cubic ZnS(110)/cubic Si(110), coincidence cell 2
functional: r²SCAN+rVV10
work of separation: 1.49 J/m²
shortest distance across: 2.17 Å
interface dipole: -0.484 eV

Im-3m Ta(110) on F-43m GaSb(110)
functional: r²SCAN+rVV10
remark: this method failed a lab check: work of separation
work of separation: 2.51 J/m²

P63/mmc SrAgP(10-12) on P-3m1 CaMg2N2(10-11)
functional: r²SCAN+rVV10
work of separation: 0.876 J/m²
shortest distance across: 2.34 Å
interface dipole: 0.714 eV

cubic CaSe(100)/chalcopyrite MgGeAs2(001)
functional: r²SCAN+rVV10
work of separation: 0.559 J/m²
shortest distance across: 2.84 Å
interface dipole: -1.31 eV

cubic LaS(100)/hexagonal NbN(10-10)
functional: r²SCAN+rVV10
work of separation: 2.05 J/m²
shortest distance across: 2.72 Å
contact potential: -3.46 eV

fcc Cu(110)/cubic ZnTe(110)
functional: r²SCAN+rVV10
remark: this method failed a lab check: work of separation
work of separation: 1.56 J/m²

cubic NaCl(100)/tetragonal Bi2OS2(001)
functional: r²SCAN+rVV10
work of separation: 0.520 J/m²
shortest distance across: 2.91 Å
interface dipole: -0.283 eV

wurtzite-stannite Cu2HgSiSe4(010)/tetragonal CuGaSe2(101)
functional: r²SCAN+rVV10
work of separation: 0.26 J/m²
shortest distance across: 2.40 Å
interface dipole: -0.37 eV